First-principles data

compound & space group & method & ΔE_hull [meV/atom] & cohesive energy of the solid [eV/atom] & DOS at E_F [per eV per atom] & bare electronic specific heat coefficient γ [mJ/(mol K²)] & mass density [g/cm^3] \\
\hline
ZrTi2NiPd3As4 & Pm & r²SCAN & 32 & 4.74 & 0.16 & 4.2 & 7.76 \\